First-principles data

r2SCAN gives triclinic Pd4Cu5Si (space group P-1) a cell volume (Z = 1) of 129.1 Å³.
r2SCAN predicts that trigonal Li3LaBi2 (space group P-3m1) has a cell volume (6 atoms) of 147.5 Å³.
PBEsol gives triclinic AlZn2SbSO5 (space group P1) a cell volume (10 atoms) of 118.4 Å³.
r2SCAN gives wolframite-type GaTaO4 (space group P2/c) a cell volume (Z = 2) of 127.2 Å³.
r2SCAN+U gives orthorhombic Rb2MoO3(SeO3) (space group Pnma) a cell volume (Z = 4) of 698.8 Å³ and a volume per atom of 17.47 Å³.
r2SCAN predicts that tetragonal Sc4Pt5Zn (space group P4/mmm) has a cell volume of 170.1 Å³ and a number of atoms in the cell of 10.
r2SCANh gives orthorhombic Sr23PdSn4O32 (space group Cmmm) a cell volume (Z = 2) of 2044 Å³.
PBEsol predicts that CsAgC2 (space group C2/m) (remark: doubtful: it relaxed to a cell whose proportions differ from the given one's by over 8%) has a cell volume of 235.8 Å³ and a number of atoms in the cell of 8.
r2SCAN predicts that BaCrO4 (space group I41/amd) has a cell volume of 426.3 Å³ and a number of atoms in the cell of 24.
Hartree-Fock+SOC predicts that GaAlB2As4 (space group Amm2) has a cell volume of 299.4 Å³, a number of formula units Z of 2 and a volume per atom of 18.71 Å³.
PBE predicts that rhombohedral HgZnSeTe (space group R3m) has a cell volume (hexagonal axes, 12 atoms) of 360.5 Å³ and a volume per atom of 30.05 Å³.
r2SCAN gives Sr2LiO2Br (space group R-3m) a cell volume (hexagonal axes) of 396.3 Å³, a number of formula units Z of 3 and a volume per atom of 22.02 Å³.
r2SCAN gives Na2PtP (space group P63/mmc) a cell volume (Z = 2) of 149.9 Å³.
PBEsol gives Na3As (space group P63/mmc) a cell volume of 198.1 Å³ and a number of atoms in the cell of 8.
PBEsol gives orthorhombic TaAlSn (space group Imma) a cell volume of 267.0 Å³, a number of atoms in the cell of 12 and a volume per atom of 22.25 Å³.
PBEsol predicts that monoclinic Co2PtCu8 (space group C2/m) has a cell volume (Z = 2) of 255.2 Å³.